First-principles data

Zr2PN [P63/mmc] / r2SCAN meta-GGA / absorption of a small sphere in water (400 to 700 nm): 15 μm²/μm³ / absorption of a small sphere in water (700 to 1350 nm): 4.9 μm²/μm³